1. B2 ScIr [Pm$\bar{3}$m], (1 1 1) facet: PBEsol work function φ 3.86 eV
2. AuCu5Sn6 [P-31m], (11-20) surface, 3.6 Å film: PBEsol work function φ 4.37 eV